Calculated properties

Crystal	Space group	Functional	B_RPA [GPa]
ordered Mg0.5Hg0.5Se	I-42d	the RPA on the bulk modulus (on r2SCAN's orbitals)	52.2
CuTaO3	R-3c	the RPA on the bulk modulus (on r2SCAN's orbitals)	215